At the DFT (r2SCAN) level, La2PtCuAs2O2 (P-4m2) shows a wavelength (dip in reflectance) of 680 nm and a reflectance (dip in reflectance) of 13 %. At the DFT (r2SCAN) level, Ca2Pd3AgSn4 (P-4m2) shows a wavelength (dip in reflectance) of 410 nm and a reflectance (dip in reflectance) of 27 %. At the DFT (r2SCAN) level, Ir$_4$TiY$_2$P$_3$ (P$\bar{4}$m2) shows a wavelength (dip in reflectance) of 660 nm and a reflectance (dip in reflectance) of 39 %. At the DFT (r2SCAN) level, Rh$_3$Zr$_2$Ca (P4/mmm) shows a wavelength (dip in reflectance) of 480 nm and a reflectance (dip in reflectance) of 37 %. At the DFT (r2SCAN) level, Ba2Ag4Zn3Al (P-4m2) shows a wavelength (dip in reflectance) of 650 nm and a reflectance (dip in reflectance) of 69 %. At the DFT (r2SCAN) level, Ga$_2$Pt$_3$Yb (P6/mmm) shows a wavelength (dip in reflectance) of 550 nm and a reflectance (dip in reflectance) of 61 %. At the DFT (r2SCAN) level, Os$_3$Ru$_3$W$_2$ (Pm) shows a wavelength (dip in reflectance) of 630 nm and a reflectance (dip in reflectance) of 54 %. At the DFT (r2SCAN) level, CuIrSr$_3$ (Pmmn) shows a wavelength (dip in reflectance) of 470 nm and a reflectance (dip in reflectance) of 42 %. At the DFT (r2SCAN) level, ZnPt$_9$Y$_2$ (P4/mmm) shows a wavelength (dip in reflectance) of 700 nm and a reflectance (dip in reflectance) of 48 %. At the DFT (r2SCAN) level, AlLaSr (P6$_3$/mmc) shows a wavelength (dip in reflectance) of 420 nm and a reflectance (dip in reflectance) of 46 %. At the DFT (r2SCAN) level, Ti$_2$Zr$_6$Hf (P6/mmm) shows a wavelength (dip in reflectance) of 390 nm and a reflectance (dip in reflectance) of 55 %. At the DFT (r2SCAN) level, Y3Mg3PtCuAg (P-6) shows a wavelength (dip in reflectance) of 560 nm and a reflectance (dip in reflectance) of 59 %. According to DFT (r2SCAN), PtNiBa$_2$N (P4/mmm) has a wavelength (dip in reflectance) of 470 nm and a reflectance (dip in reflectance) of 41 %. At the DFT (r2SCAN) level, Cu$_6$Ca$_2$Ge$_5$ (I4/mmm) shows a wavelength (dip in reflectance) of 510 nm and a reflectance (dip in reflectance) of 29 %. According to DFT (r2SCAN), Cu$_2$CaP$_2$ (P4/nmm) has a wavelength (dip in reflectance) of 570 nm and a reflectance (dip in reflectance) of 30 %. According to DFT (r2SCAN), ZnRh$_4$Ti$_5$ (P4/mmm) has a wavelength (dip in reflectance) of 520 nm and a reflectance (dip in reflectance) of 41 %. At the DFT (r2SCAN) level, InIrTb (P$\bar{6}$2m) shows a wavelength (dip in reflectance) of 540 nm and a reflectance (dip in reflectance) of 46 %. At the DFT (r2SCAN) level, ScRh3Ge2 (P63/mmc) shows a wavelength (dip in reflectance) of 440 nm and a reflectance (dip in reflectance) of 43 %. According to DFT (r2SCAN), Mg$_3$Ca$_5$ (P4/mmm) has a wavelength (dip in reflectance) of 420 nm and a reflectance (dip in reflectance) of 50 %. According to DFT (r2SCAN), Ir$_5$TaTi$_6$ (Immm) has a wavelength (dip in reflectance) of 410 nm and a reflectance (dip in reflectance) of 50 %. According to r²SCAN+rVV10, La$_5$AsSe$_4$ (I4/mmm) has a wavelength (dip in reflectance) of 600 nm and a reflectance (dip in reflectance) of 16 %. At the DFT (r2SCAN) level, Mg2Au2Sn (P4/mbm) shows a wavelength (dip in reflectance) of 630 nm and a reflectance (dip in reflectance) of 75 %. At the DFT (r2SCAN) level, GaIn$_4$Ba$_2$Ge$_3$ (P$\bar{4}$m2) shows a wavelength (dip in reflectance) of 650 nm and a reflectance (dip in reflectance) of 56 %. According to DFT (r2SCAN), Ti$_2$HfSe (Cmcm) has a wavelength (dip in reflectance) of 480 nm and a reflectance (dip in reflectance) of 47 %. At the DFT (r2SCAN) level, Au$_2$Pd$_3$Hf (Cmmm) shows a wavelength (dip in reflectance) of 400 nm and a reflectance (dip in reflectance) of 50 %. According to DFT (r2SCAN), Y3Ru3Ga8 (Immm) has a wavelength (dip in reflectance) of 500 nm and a reflectance (dip in reflectance) of 45 %. According to DFT (r2SCAN), Ru$_2$Ca$_2$B$_2$C (C2/m) has a wavelength (dip in reflectance) of 620 nm and a reflectance (dip in reflectance) of 36 %. According to r²SCAN+rVV10, Rh$_2$CaBaGe$_2$ (P4mm) has a wavelength (dip in reflectance) of 470 nm and a reflectance (dip in reflectance) of 33 %. According to DFT (r2SCAN), Sn$_2$InMg$_6$ (Immm) has a wavelength (dip in reflectance) of 720 nm and a reflectance (dip in reflectance) of 71 %. At the DFT (r2SCAN) level, SnIrRuZr (I$\bar{4}$m2) shows a wavelength (dip in reflectance) of 730 nm and a reflectance (dip in reflectance) of 45 %. At the DFT (r2SCAN) level, PtIr$_2$Mg$_8$ (Immm) shows a wavelength (dip in reflectance) of 400 nm and a reflectance (dip in reflectance) of 51 %. At the r²SCAN+rVV10 level, PdY$_2$Te (R3m) shows a wavelength (dip in reflectance) of 540 nm and a reflectance (dip in reflectance) of 22 %.